Calculations on Al₄CoSr in Cmcm with r2SCAN meta-GGA yield a density of 3.78 g/cc, a decomposition energy ΔEd (compound minus competing phases) of 154 meV atom⁻¹, an energy of cohesion of 3.72 eV/atom and a DOS at EF of 0.43 per eV per atom.
With r2SCAN meta-GGA, we obtain for Al₃Ru in Pm-3n a density of 5.239 g/cc, a mean nearest-neighbor separation of 2.506 Å, a lattice constant a of 4.868 Å and an average of the 12 shortest interatomic distances from the Ru site of 2.721 Å.
With r2SCAN meta-GGA, we obtain for Al2GaPO7 in Cm a density of 3.860 g/cc, a mean nearest-neighbor separation of 1.684 Å, a lattice constant a of 6.336 Å, a lattice parameter b of 7.687 Å, a c lattice constant of 5.020 Å and a ∠(a, c) of the conventional cell of 110.2 deg.
Calculations on MoRhSr₂O₆ in I4/m with r2SCAN+U yield a density of 6.32 g/cc and a decomposition energy ΔEd (compound minus competing phases) of 52 meV atom⁻¹.
With DFT (PBEsol), we obtain for NiRu₃Si₄ in R3 a density of 7.902 g/cc, a mean nearest-neighbor separation of 2.384 Å, a lattice constant a of 6.509 Å, a c lattice constant of 8.149 Å and an average of the 13 shortest interatomic distances from the Ru site of 2.658 Å.
Calculations on tungsten dinitride in P6₄22 with r2SCAN meta-GGA yield a density of 5.65 g/cc, a decomposition energy ΔEd (compound minus competing phases) of 173 meV atom⁻¹ and an energy of cohesion of 6.15 eV/atom. Measurements on WN2 (hexagonal) find a density of 7700 kg/m³.
Calculations on Nb₂Y₂CSi₂ in C2/m with r2SCAN meta-GGA yield a density of 5.439 g/cc, a mean nearest-neighbor separation of 2.343 Å, a lattice constant a of 11.46 Å, a lattice parameter b of 3.892 Å, a c lattice constant of 7.222 Å and a ∠(a, c) of the conventional cell of 125.1 deg.
Calculations on SnCo₂NiO₆ in Pna2₁ with r2SCAN+U+rVV10 yield a density of 6.24 g/cc and a decomposition energy ΔEd (compound minus competing phases) of 127 meV atom⁻¹.
With r2SCAN+U, we obtain for Mn₂PbSrSi₂O₉ in Pca2₁ a density of 5.23 g/cc.
With r2SCAN+rVV10, we obtain for amorphous As39Te33Se28 (remark: a learned potential made the glass) a density of 5.00 g/cc.
Calculations on PdMg in P4/mmm with r2SCAN meta-GGA yield a density of 6.93 g/cc, an energy of cohesion of 3.62 eV/atom and a DOS at EF of 0.322 per eV per atom.
With r2SCAN meta-GGA, we obtain for Ir₂Sr₂O₇ in Fd-3m a density of 7.86 g/cc, a decomposition energy ΔEd (compound minus competing phases) of 71 meV atom⁻¹, an energy of cohesion of 5.11 eV/atom and a DOS at EF of 0.56 per eV per atom.
With r2SCAN meta-GGA, we obtain for In₂Nb₆Mg in I4/mmm a density of 7.82 g/cc, a decomposition energy ΔEd (compound minus competing phases) of 50 meV atom⁻¹, an energy of cohesion of 5.04 eV/atom and a DOS at EF of 0.81 per eV per atom.
Calculations on westerveldite (iron monoarsenide) with r2SCAN+rVV10 yield a density of 7.90 g/cc, an energy of cohesion of 4.13 eV/atom and a DOS at EF of 0.077 per eV per atom. In the lab, it shows a density of 7.83 g/cm³.
With r2SCAN+rVV10, we obtain for amorphous Si84Na16 oxide (remark: a learned potential made the glass) a density of 2.26 g/cc.
With DFT (PBEsol), we obtain for IrMnTi in Imma a density of 11.62 g/cc, a mean nearest-neighbor separation of 2.530 Å, a lattice constant a of 4.656 Å, a lattice parameter b of 5.182 Å, a c lattice constant of 6.988 Å and an average of the 16 shortest interatomic distances from the Ti site of 2.922 Å.
Calculations on MoBiO₃ in Fd-3m with r2SCAN+rVV10 yield a density of 8.41 g/cc, a decomposition energy ΔEd (compound minus competing phases) of 156 meV atom⁻¹, an energy of cohesion of 5.04 eV/atom and a DOS at EF of 0.18 per eV per atom.
Calculations on ordered Sn₀.₇₅Si₀.₂₅ in Pmma with r2SCAN meta-GGA yield a density of 5.128 g/cc, a mean nearest-neighbor separation of 2.685 Å, a lattice constant a of 4.438 Å, a lattice parameter b of 4.437 Å, a c lattice constant of 12.64 Å and an average of the 4 shortest interatomic distances from the Sn site of 2.751 Å.
Calculations on Si₂₄PoSe₄₇ in P1 with rev-vdW-DF2 yield a density of 3.78 g/cc and a decomposition energy ΔEd (compound minus competing phases) of 24 meV atom⁻¹.
With r2SCAN+rVV10, we obtain for HfBiCs₅O₃ in Cmc2₁ a density of 4.88 g/cc, a decomposition energy ΔEd (compound minus competing phases) of 125 meV atom⁻¹ and an energy of cohesion of 3.91 eV/atom.
Calculations on BiSbO₂S in C2/m with r2SCAN meta-GGA yield a density of 6.25 g/cc, a decomposition energy ΔEd (compound minus competing phases) of 41 meV atom⁻¹ and an energy of cohesion of 3.73 eV/atom.
Calculations on MnMo in Fd-3m with r2SCAN meta-GGA yield a density of 8.64 g/cc, a decomposition energy ΔEd (compound minus competing phases) of 112 meV atom⁻¹, an energy of cohesion of 4.32 eV/atom and a DOS at EF of 0.81 per eV per atom.
With r2SCAN meta-GGA, we obtain for Cu₂ScHfSi₂ in P2₁/m a density of 7.378 g/cc, a mean nearest-neighbor separation of 2.496 Å, a lattice constant a of 6.477 Å, a lattice parameter b of 3.926 Å, a c lattice constant of 7.200 Å and a ∠(a, c) of the conventional cell of 90.47 deg.
With r2SCAN+rVV10, we obtain for melt-quenched amorphous 72.2SiO₂–24.7ZnO–3.1Al₂O₃ (mol%) (remark: a learned potential made the glass) a density of 2.74 g/cc.